Simulation summary

Q: What does r2SCAN+rVV10 give for RbGaGe4Se10 [I-4]?
A: The cell volume V (32 atoms) is 1141 Å³.

Task: estimate the PBE result for TiNiGe [Pnma, No. 62].
Answer: unit cell volume (Z = 4) 168.3 Å³

Task: estimate the PBE+D3(BJ) result for γ-GaSe [R3m].
Answer: cell volume V (hexagonal axes, 12 atoms) 294.4 Å³

Q: What does PBEsol give for Re$_3$Fe$_3$Pt$_2$ [Amm2, No. 38]?
A: The unit-cell volume is 211.0 Å³, the number of atoms in the cell is 16 and the volume per atom is 13.18 Å³.

Q: What does LDA give for Mg2SiO4 [Fd-3m]?
A: The unit-cell volume is 513.3 Å³ and the number of atoms in the cell is 56.

Q: What does PBEsol give for Nb2GaSn3 [Fdd2]?
A: The volume of the unit cell (48 atoms) is 1018 Å³.

Q: What does r2SCAN give for Mn$_3$AlH [P4mm, No. 99]?
A: The volume of the unit cell (Z = 1) is 55.55 Å³.

Task: estimate the r2SCAN result for Li$_5$Fe$_3$Co$_2$RuAs$_6$ [Pmm2, No. 25].
Answer: volume of the conventional unit cell 275.7 Å³ and number of formula units Z 1

Q: What does r2SCAN give for ericlaxmanite (Cu$_4$O(AsO$_4$)$_2$)?
A: The unit-cell volume (Z = 2) is 363.0 Å³ and the volume per atom is 12.10 Å³.

Task: estimate the r2SCAN result for PbBiPuO$_6$ [P-31c, No. 163].
Answer: cell volume V 295.7 Å³ and number of formula units Z 2

Task: estimate the r2SCAN+rVV10 result for ThAg$_2$ [P6/mmm, No. 191].
Answer: volume of the conventional unit cell (Z = 1) 67.47 Å³ and volume per atom 22.49 Å³

Q: What does r2SCAN give for Al2Si7C7N2 [Pmn21]?
A: The volume of the unit cell (36 atoms) is 373.0 Å³ and the volume per atom is 10.36 Å³.

Task: estimate the SevenNet-l3i5 (machine-learned potential) result for FeCo2Ni [I4/mmm].
Answer: unit-cell volume 85.02 Å³ and number of atoms in the cell 8

Q: What does rev-vdW-DF2 give for YHgSTe [R-3m, No. 166]?
A: The unit cell volume (hexagonal axes) is 670.8 Å³ and the number of atoms in the cell is 24.

Q: What does optPBE-vdW give for ZrW$_2$S$_5$Se [Cm, No. 8]?
A: The unit cell volume is 379.3 Å³ and the number of atoms in the cell is 18.

Task: estimate the MACE-MPA-0 (machine-learned potential) result for ZrVB4 [Immm].
Answer: unit cell volume 109.9 Å³ and number of formula units Z 2

Task: estimate the r2SCAN+U+rVV10 result for SrMn$_2$O$_4$ [C222$_1$, No. 20].
Answer: cell volume V 326.8 Å³ and number of formula units Z 4

Q: What does MACE-MPA-0 (machine-learned potential) give for NaTiTa$_2$O$_6$ [Fm-3m, No. 225]?
A: The volume of the conventional unit cell (40 atoms) is 507.0 Å³.

Q: What does LDA give for CdTe?
A: The unit cell volume is 260.4 Å³, the number of atoms in the cell is 8 and the volume per atom is 32.55 Å³.

Task: estimate the r2SCAN result for NiIrGe$_2$ [P2$_1$/m, No. 11].
Answer: unit cell volume (Z = 2) 117.1 Å³

Task: estimate the r2SCAN result for ZrAl4C4 [P-3m1].
Answer: volume of the unit cell (Z = 2) 212.6 Å³

Task: estimate the PET-OMat-S (machine-learned potential) result for L12 Ni$_3$Ga.
Answer: unit cell volume (Z = 1) 45.68 Å³

Task: estimate the PET-OMat-S (machine-learned potential) result for HfMoN$_2$ [P-3m1, No. 164].
Answer: conventional cell volume (4 atoms) 44.16 Å³ and volume per atom 11.04 Å³

Q: What does PBEsol give for IrV$_3$O$_8$ [C2/m, No. 12]?
A: The volume of the conventional unit cell is 235.5 Å³ and the number of atoms in the cell is 24.

Q: What does r2SCAN give for Na$_2$LaSiO$_4$F [I4/mcm, No. 140]?
A: The volume of the conventional unit cell (36 atoms) is 431.6 Å³.

Task: estimate the MACE-MPA-0 (machine-learned potential) result for RuGa2 [P4/mmm].
Answer: volume of the unit cell (Z = 1) 50.18 Å³

Task: estimate the r2SCAN result for InBi [P2$_1$/m, No. 11].
Answer: cell volume V (Z = 6) 362.5 Å³ and volume per atom 30.21 Å³

Q: What does r2SCAN+rVV10 give for SbHBrCl6 [P1]?
A: The volume of the unit cell (Z = 1) is 262.5 Å³.

Q: What does PBEsol give for Ge$_5$Si [I-4m2, No. 119]?
A: The unit cell volume (Z = 2) is 267.1 Å³.

Q: What does SevenNet-0+D3(BJ) (machine-learned potential) give for In5Al2P5As2 [Imm2]?
A: The cell volume V (Z = 2) is 688.4 Å³.

Q: What does PET-OMat-S (machine-learned potential) give for Ba$_2$MnO$_3$ [P-3m1, No. 164]?
A: The volume of the unit cell (6 atoms) is 108.2 Å³.

Task: estimate the MACE-MPA-0 (machine-learned potential) result for YHfNi$_2$ [P4/mmm, No. 123].
Answer: conventional cell volume 72.03 Å³, number of atoms in the cell 4 and volume per atom 18.01 Å³